With r2SCAN+rVV10, we obtain for BaCu2Sb4 (barium copper antimonide) in Fddd an unscreened free-carrier plasma energy ħω_p of 2.15 eV, a minimum unscreened plasma energy over polarizations of 1.97 eV, an energy of the lowest plasmon mode of 12.70 eV, a solar absorptance αs (opaque) of 54 %, a daylight transmittance of a 10 nm film of 25 % and a width of the photon-energy range with hyperbolic dispersion of 0.00 eV.
With r2SCAN+rVV10, we obtain for SrRhSb2 (strontium rhodium antimonide) in Cmcm an absorption cross section per unit volume of a small sphere in water from 400 to 700 nm of 21 μm²/μm³ and an absorption cross section per unit volume of a small sphere in water from 700 to 1350 nm of 9.2 μm²/μm³.
With DFT-r2SCAN, we obtain for Zr2Ni2GaSb (zirconium nickel gallium antimonide) in I-42d a Fröhlich α (holes) of 0.306, an E_bind of the hole polaron of 9.8 meV and an average ħω_LO of 32 meV.
Calculations on FeMoSi2N4F2 in Cm with r2SCAN+rVV10 yield a G of 59 GPa and an elastic modulus of 147 GPa.
With r2SCAN+rVV10, we obtain for Cs2KMg2Br7 (cesium potassium magnesium bromide) in I4/mmm an electron effective mass mn* (density of states) of 0.46 mₑ, a conduction band effective density of states Nc at 300 K of 7.7e+18 per cm³, a ΔE to next CB of 0.82 eV, a mh* of 4.9 mₑ, a hole density-of-states effective mass of 13 mₑ and an effective density of states in the valence band at 300 K of 1.2e+21 per cm³.
With DFT-HSE06, we obtain for TlZnF3 (thallium zinc fluoride) in Pm-3m a total magnetic moment per atom of 0.00 μB per atom.
Calculations on NaSr2BiO (sodium strontium bismuth oxide) in P4/mmm with r2SCAN+rVV10 yield a principal EFG component Vzz at the O site of 2.00 ×10²¹ V/m², an EFG asymmetry (O) of 0.00, an abs(CQ) for O of 1.24 MHz and a highest pure quadrupole resonance frequency of oxygen of 0.371 MHz.
With r2SCAN+rVV10, we obtain for Tb10B2Br15 in P-1 a lightness in the CIE L*a*b* color space of 54, a CIE 1976 a* coordinate of -2, a CIELAB b* (+ yellow, − blue) of 10 and a metric chroma C*ab of 10.
Calculations on Zr2Ta2MoC5 in Cm with DFT-r2SCAN yield a lattice parameter a of 5.558 Å, a cell parameter along the b axis of 3.210 Å and a unit-cell parameter c of 13.19 Å.
Calculations on Ni2Si on Si(111), with segregated Zr with r2SCAN with HSE06 band edges (remark: this method failed its lab check) yield a Schottky barrier Φn of 0.33 eV and a Schottky barrier Φp of 0.79 eV.
Calculations on tetragonal CsN3 in I4/mcm with DFT-r2SCAN yield an E_form of -0.20 eV per atom. Experimentally, it has a formation enthalpy of -2.4 kcal/mol, or -0.026 eV/atom (298 K).
With r2SCAN+rVV10, we obtain for SnSO4 in Pnma an rms displacement u_rms of Sn along [100] at T = 298 K of 0.131 Å, an RMS atomic displacement (Sn, b axis, 298 K) of 0.131 Å, an rms thermal displacement of Sn atoms parallel to c at 298 K of 0.143 Å, an rms displacement u_rms of S along [100] at T = 298 K of 0.117 Å, an RMS atomic displacement (S, b axis, 298 K) of 0.102 Å and an rms thermal displacement of S atoms parallel to c at 298 K of 0.116 Å.
With r2SCAN+U+rVV10, we obtain for Cs3Cu2CdBr9 (cesium copper cadmium bromide) in P-3m1 an absorption cross section per unit volume of a small sphere in water from 400 to 700 nm of 5.0 μm²/μm³ and an absorption cross section per unit volume of a small sphere in water from 700 to 1350 nm of 24 μm²/μm³.
Calculations on Li2HgBr4 (lithium mercury bromide) in I-4 with r2SCAN+rVV10 (remark: without LO-TO splitting) yield an ω_max(Γ) of 352 1/cm.
With DFT-r2SCAN, we obtain for TaW2C2 (tantalum tungsten carbide) in Immm a lowest optical-branch frequency at the BZ center (negative for an imaginary mode) of 118.7 1/cm.
With r2SCAN+U shifted to the HSE06 gap, we obtain for Li2CdFeCl6 (lithium cadmium iron chloride) in P1 a long-wavelength refractive index of 1.83, an ion-clamped dielectric constant of 3.34, a 589 nm refractive index of 1.86, a Δn (long-wavelength limit) of 0.011, a birefringence at 589 nm of 0.013 and a νd of 34.
Calculations on a (2-21) slab of Ca4HfN4 (calcium hafnium nitride) in P-1 (top layer Ca4HfN4, then Ca4HfN4) with DFT-r2SCAN yield an energy separation of unfilled surface states below the conduction-band bottom of 0.91 eV and an azimuthally averaged tensile surface stress of 0.2 N/m.
With r2SCAN+rVV10, we obtain for CsCeSnSe3 (cesium cerium tin selenide) in P2_1/m a ⟨q_Bader⟩(Cs) of 0.80 e, a ⟨q_Bader⟩(Ce) of 1.80 e, a ⟨q_Bader⟩(Sn) of 0.72 e and a ⟨q_Bader⟩(Se) of -1.11 e.
Calculations on O_P in CaIn2P2 (calcium indium phosphide) in P6_3/mmc with r2SCAN with HSE06 band edges yield a number of unpaired electrons in the +1 charge state of 0.00, a number of unpaired electrons in the -1 charge state of 0.00, a number of unpaired electrons in the -2 charge state of 1 and a number of unpaired electrons in the -3 charge state of 0.00.
Calculations on a film of YPd3(111) on Mg2Ge(111) with r2SCAN+rVV10 (remark: this method failed a lab check: work of separation) yield an ideal work of separation of 1.73 J/m^2.
With PBEsol+SOC, we obtain for ThAs in Fm-3m a highest phonon energy ħω_max of 24 meV.
With PET-MAD-S 1.6 (machine-learned potential), we obtain for intermetallic SrMgGa4 in P6/mmm an E_form of -0.38 eV per atom.
Calculations on SrNiPuO6 (strontium nickel plutonium oxide) in C2/c with r2SCAN+U yield an E_form of -2.26 eV per atom.
With r2SCAN+rVV10, we obtain for K3GeSe3 in C2/m an electron effective mass mn* (density of states) of 1.0 mₑ, a conduction band effective density of states Nc at 300 K of 2.6e+19 per cm³, a ΔE to next CB of 0.93 eV, a mh* of 1.3 mₑ, a hole density-of-states effective mass of 2.7 mₑ and an effective density of states in the valence band at 300 K of 1.1e+20 per cm³.